Simulation summary

compound & symmetry & case & method & remark & result \\
\hline
stannite CuZn2InS4 & I-42m & holes & r2SCAN + SOC & The undoped crystal's own electrons and holes change the coefficient by 10 μV/K or more up to 10¹⁸ per cm³ at 900 K, and the second set's often at heavier doping and lower temperature too. Those values hang on the gap, and on giving electrons and holes the same relaxation time. r2SCAN usually makes a gap too narrow. HSE06 gives these bands a gap of 2.04 eV & S (600 K, doping 1e+18 cm⁻³) 731 uV/K; S (600 K, doping 1e+19 cm⁻³) 533 uV/K; S (600 K, doping 1e+20 cm⁻³) 338 uV/K; S (600 K, doping 1e+21 cm⁻³) 163 uV/K \\
trigonal Li3NdSb2 & P-3m1 & CB electrons & r2SCAN + SOC & The undoped crystal's own electrons and holes change the coefficient by 10 μV/K or more up to 10²⁰ per cm³ at 300 K, up to 10²⁰ at 600 K and up to 10²⁰ at 900 K, and the second set's often at heavier doping and lower temperature too. Those values hang on the overlap, and on giving electrons and holes the same relaxation time. r2SCAN can close a real gap. In the DFT code and without spin-orbit coupling, HSE06 gives these bands a gap of 0.07 eV & S (600 K, doping 1e+18 cm⁻³) -37 uV/K; S (600 K, doping 1e+19 cm⁻³) -45 uV/K; S (600 K, doping 1e+20 cm⁻³) -92 uV/K; S (600 K, doping 1e+21 cm⁻³) -72 uV/K \\
orthorhombic Ga2O8SbTa & Cmmm & hole carriers & HSE06 + SOC & - & S (600 K, doping 1e+18 cm⁻³) 647 uV/K; S (600 K, doping 1e+19 cm⁻³) 449 uV/K; S (600 K, doping 1e+20 cm⁻³) 256 uV/K; S (600 K, doping 1e+21 cm⁻³) 105 uV/K \\
orthorhombic CaLiSb & Pnma & CB electrons & r2SCAN + SOC & The undoped crystal's own electrons and holes change the coefficient by 10 μV/K or more up to 10¹⁸ per cm³ at 900 K, and the second set's often at heavier doping and lower temperature too. Those values hang on the gap, and on giving electrons and holes the same relaxation time. r2SCAN usually makes a gap too narrow. HSE06 gives these bands a gap of 1.06 eV & S (600 K, doping 1e+18 cm⁻³) -632 uV/K; S (600 K, doping 1e+19 cm⁻³) -435 uV/K; S (600 K, doping 1e+20 cm⁻³) -244 uV/K; S (600 K, doping 1e+21 cm⁻³) -89 uV/K \\
orthorhombic Ba3Se7Th & Imm2 & CB electrons & HSE06 + SOC & - & S (600 K, doping 1e+18 cm⁻³) -595 uV/K; S (600 K, doping 1e+19 cm⁻³) -397 uV/K; S (600 K, doping 1e+20 cm⁻³) -201 uV/K; S (600 K, doping 1e+21 cm⁻³) -32 uV/K \\
Ba4HfO6 & R-3c & holes & HSE06 + SOC & - & S (600 K, doping 1e+18 cm⁻³) 676 uV/K; S (600 K, doping 1e+19 cm⁻³) 478 uV/K; S (600 K, doping 1e+20 cm⁻³) 287 uV/K; S (600 K, doping 1e+21 cm⁻³) 129 uV/K \\
cubic O8Ti3Zn2 & P4_332 & hole carriers & r2SCAN + SOC & - & S (600 K, doping 1e+18 cm⁻³) 785 uV/K; S (600 K, doping 1e+19 cm⁻³) 587 uV/K; S (600 K, doping 1e+20 cm⁻³) 389 uV/K; S (600 K, doping 1e+21 cm⁻³) 193 uV/K \\
half-Heusler YPdSb & F-43m & holes & r2SCAN + SOC & The undoped crystal's own electrons and holes change the coefficient by 10 μV/K or more up to 10¹⁸ per cm³ at 300 K, up to 10¹⁹ at 600 K and up to 10²⁰ at 900 K, and the second set's often at heavier doping and lower temperature too. Those values hang on the gap, and on giving electrons and holes the same relaxation time. HSE06 gives these bands a gap of 0.34 eV & S (600 K, doping 1e+18 cm⁻³) 58 uV/K; S (600 K, doping 1e+19 cm⁻³) 146 uV/K; S (600 K, doping 1e+20 cm⁻³) 120 uV/K \\
BaCuN & C2/c & holes & HSE06 + SOC & - & S (600 K, doping 1e+18 cm⁻³) 447 uV/K; S (600 K, doping 1e+19 cm⁻³) 418 uV/K; S (600 K, doping 1e+20 cm⁻³) 233 uV/K; S (600 K, doping 1e+21 cm⁻³) 89 uV/K \\
monoclinic ordered GeSe0.2S0.8 & C2/m & hole carriers & HSE06 + SOC & - & S (600 K, doping 1e+18 cm⁻³) 132 uV/K; S (600 K, doping 1e+19 cm⁻³) 162 uV/K; S (600 K, doping 1e+20 cm⁻³) 72 uV/K \\
tetragonal CuGaSe4Sn & I-4 & CB electrons & HSE06 + SOC & - & S (600 K, doping 1e+18 cm⁻³) -369 uV/K; S (600 K, doping 1e+19 cm⁻³) -192 uV/K; S (600 K, doping 1e+20 cm⁻³) -110 uV/K \\
orthorhombic AgCs2S4Ta & Fddd & CB electrons & HSE06 + SOC & - & S (600 K, doping 1e+18 cm⁻³) -702 uV/K; S (600 K, doping 1e+19 cm⁻³) -504 uV/K; S (600 K, doping 1e+20 cm⁻³) -308 uV/K; S (600 K, doping 1e+21 cm⁻³) -122 uV/K \\